According to hybrid DFT (HSE06), a substitutional barium impurity at the zirconium site in amorphous O₀.₆₆₆₇Zr₀.₃₃₃₃ (mean over sites) (remark: this method missed its lab check; a learned potential made the glass; only 3 of 6 sites gave a value) has a vertical level above valence band (charge -2 to -1) of 0.22 eV and a vertical level below conduction band (charge -2 to -1) of 5.07 eV.
According to hybrid DFT (HSE06), a zinc vacancy in amorphous O₀.₅₇₁₄In₀.₁₄₂₉Ga₀.₁₄₂₉Zn₀.₁₄₂₉ (mean over sites) (remark: this method missed its lab check; a learned potential made the glass; often inside a band) has a vertical level above valence band (charge -1 to -2) of 2.78 eV and a vertical level below conduction band (charge -1 to -2) of -0.05 eV.
According to hybrid DFT (HSE06), S on O's site in amorphous In2O3 (mean over sites) (remark: this method missed its lab check; a learned potential made the glass; often inside a band) has a vertical level above valence band (charge +1 to +2) of -0.16 eV, a vertical level below conduction band (charge +1 to +2) of 2.28 eV, a vertical level above valence band (charge +1 to 0) of 2.37 eV and a vertical level below conduction band (charge +1 to 0) of -0.25 eV.
At the hybrid DFT (HSE06) level, carbon at an interstitial site in amorphous Al₀.₅N₀.₅ (mean over sites) (remark: this method missed its lab check in oxides; a learned potential made the glass; often inside a band) shows a vertical level above valence band (charge -1 to -2) of 3.84 eV and a vertical level below conduction band (charge -1 to -2) of -0.33 eV.
At the hybrid DFT (HSE06) level, holes trapped by the film itself in amorphous N-Si (42.9 at.% Si, balance N) (mean over sites) (remark: this method missed its lab check in oxides; a learned potential made the glass) shows a vertical level above valence band (charge +1 to 0) of 1.33 eV and a vertical level below conduction band (charge +1 to 0) of 2.88 eV.
At the hybrid DFT (HSE06) level, a substitutional aluminum impurity at the lanthanum site in amorphous O₀.₆La₀.₄ (mean over sites) (remark: this method missed its lab check; a learned potential made the glass; only 3 of 6 sites gave a value) shows a vertical level above valence band (charge +1 to 0) of 2.29 eV and a vertical level below conduction band (charge +1 to 0) of 2.48 eV.
According to hybrid DFT (HSE06), interstitial O in amorphous La2Hf2O7 (mean over sites) (remark: this method missed its lab check; a learned potential made the glass) has a vertical level above valence band (charge +1 to 0) of 2.63 eV, a vertical level below conduction band (charge +1 to 0) of 2.70 eV, a vertical level above valence band (charge -1 to -2) of 3.02 eV and a vertical level below conduction band (charge -1 to -2) of 2.31 eV.
At the hybrid DFT (HSE06) level, a substitutional nickel impurity at the silicon site in amorphous O₀.₆₆₆₇Si₀.₃₃₃₃ (mean over sites) (remark: this method missed its lab check; a learned potential made the glass; HSE06 spreads holes too much in silica) shows a vertical level above valence band (charge -1 to -2) of 6.59 eV, a vertical level below conduction band (charge -1 to -2) of 0.90 eV, a vertical level above valence band (charge -2 to -1) of 4.10 eV and a vertical level below conduction band (charge -2 to -1) of 3.39 eV.
According to hybrid DFT (HSE06), V on Zr's site in amorphous ZrSiO4 (mean over sites) (remark: this method missed its lab check; a learned potential made the glass) has a vertical level above valence band (charge +1 to 0) of 3.35 eV, a vertical level below conduction band (charge +1 to 0) of 2.22 eV, a vertical level above valence band (charge 0 to +1) of 0.60 eV, a vertical level below conduction band (charge 0 to +1) of 4.96 eV, a vertical level above valence band (charge 0 to -1) of 4.68 eV and a vertical level below conduction band (charge 0 to -1) of 0.88 eV.
According to hybrid DFT (HSE06), carbon at an interstitial site in amorphous O₀.₆₃₆₄La₀.₁₈₁₈Si₀.₁₈₁₈ (mean over sites) (remark: this method missed its lab check; a learned potential made the glass; only 1 of 6 sites gave a value) has a vertical level above valence band (charge +4 to +3) of 4.93 eV and a vertical level below conduction band (charge +4 to +3) of 0.60 eV.
According to hybrid DFT (HSE06), a substitutional manganese impurity at the germanium site in amorphous O₀.₆₆₆₇Ge₀.₃₃₃₃ (mean over sites) (remark: this method missed its lab check; a learned potential made the glass) has a vertical level above valence band (charge +1 to 0) of 3.37 eV, a vertical level below conduction band (charge +1 to 0) of 1.85 eV, a vertical level above valence band (charge 0 to +1) of 0.19 eV, a vertical level below conduction band (charge 0 to +1) of 5.03 eV, a vertical level above valence band (charge 0 to -1) of 4.66 eV and a vertical level below conduction band (charge 0 to -1) of 0.57 eV.
At the hybrid DFT (HSE06) level, a substitutional bismuth impurity at the hafnium site in amorphous O₀.₆₆₆₇Hf₀.₁₆₆₇Si₀.₁₆₆₇ (mean over sites) (remark: this method missed its lab check; a learned potential made the glass) shows a vertical level above valence band (charge -2 to -1) of 3.41 eV and a vertical level below conduction band (charge -2 to -1) of 2.53 eV.
At the hybrid DFT (HSE06) level, a substitutional germanium impurity at the titanium site in amorphous O₀.₆Sr₀.₂Ti₀.₂ (mean over sites) (remark: this method missed its lab check; a learned potential made the glass; only 1 of 6 sites gave a value) shows a vertical level above valence band (charge -1 to -2) of 5.29 eV and a vertical level below conduction band (charge -1 to -2) of -0.29 eV.
At the hybrid DFT (HSE06) level, Si on Sc's site in amorphous Sc2O3 (mean over sites) (remark: this method missed its lab check; a learned potential made the glass) shows a vertical level above valence band (charge -1 to 0) of 2.10 eV and a vertical level below conduction band (charge -1 to 0) of 3.39 eV.
At the hybrid DFT (HSE06) level, a substitutional ruthenium impurity at the titanium site in amorphous O₀.₆₆₆₇Ti₀.₃₃₃₃ (mean over sites) (remark: this method missed its lab check; a learned potential made the glass) shows a vertical level above valence band (charge +1 to +2) of 0.25 eV, a vertical level below conduction band (charge +1 to +2) of 3.99 eV, a vertical level above valence band (charge +1 to 0) of 2.93 eV and a vertical level below conduction band (charge +1 to 0) of 1.31 eV.
At the hybrid DFT (HSE06) level, fluorine at an interstitial site in amorphous O₀.₆Zn₀.₂Sn₀.₂ (mean over sites) (remark: this method missed its lab check; a learned potential made the glass; only 3 of 6 sites gave a value) shows a vertical level above valence band (charge 0 to -1) of 2.50 eV and a vertical level below conduction band (charge 0 to -1) of 0.03 eV.
At the hybrid DFT (HSE06) level, Ni on Al's site in amorphous Al2O3 (mean over sites) (remark: this method missed its lab check; a learned potential made the glass; only 1 of 6 sites gave a value) shows a vertical level above valence band (charge 0 to +1) of -0.21 eV and a vertical level below conduction band (charge 0 to +1) of 5.76 eV.
At the hybrid DFT (HSE06) level, Cr on Si's site in amorphous Na2Si2O5 (mean over sites) (remark: this method missed its lab check; a learned potential made the glass; HSE06 spreads holes too much in silica; often inside a band) shows a vertical level above valence band (charge 0 to -1) of 5.35 eV and a vertical level below conduction band (charge 0 to -1) of -0.13 eV.
At the hybrid DFT (HSE06) level, a substitutional tungsten impurity at the tantalum site in amorphous O₀.₇₁₄₃Ta₀.₂₈₅₇ (mean over sites) (remark: this method missed its lab check; a learned potential made the glass) shows a vertical level above valence band (charge +1 to 0) of 4.64 eV, a vertical level below conduction band (charge +1 to 0) of 0.25 eV, a vertical level above valence band (charge 0 to +1) of 2.62 eV, a vertical level below conduction band (charge 0 to +1) of 2.26 eV, a vertical level above valence band (charge -1 to 0) of 3.22 eV and a vertical level below conduction band (charge -1 to 0) of 1.67 eV.
According to hybrid DFT (HSE06), a substitutional tungsten impurity at the aluminum site in amorphous O₀.₅₇₁₄Al₀.₂₈₅₇Mg₀.₁₄₂₉ (mean over sites) (remark: this method missed its lab check; a learned potential made the glass) has a vertical level above valence band (charge +1 to +2) of 1.38 eV, a vertical level below conduction band (charge +1 to +2) of 3.79 eV, a vertical level above valence band (charge 0 to +1) of 2.14 eV, a vertical level below conduction band (charge 0 to +1) of 3.03 eV, a vertical level above valence band (charge -1 to 0) of 2.92 eV and a vertical level below conduction band (charge -1 to 0) of 2.26 eV.